Simulation summary

formula; space group; system; functional; result
calcite-type vanadium borate; -; -; r2SCAN+rVV10; "crystallographic density D_x 4.11 g/cm³; decomposition energy ΔE_d (compound minus competing phases) -16 meV per atom; crystal binding energy relative to isolated atoms 6.64 eV atom⁻¹"
KLaS2; R-3m; +3% biaxial strain in the (0001) plane; PBEsol; "lowest zone-center optical phonon frequency (negative if imaginary) 91.87 cm^-1; orientation-averaged phonon thermal conductivity at 300 K 2.738 W/m·K; κ_L perpendicular to c at 300 K 3.371 W/m·K; κ_L along the c axis at 300 K 1.473 W/m·K; isotopically pure lattice thermal conductivity κ_pure at 300 K, averaged over x, y and z 2.748 W/m·K"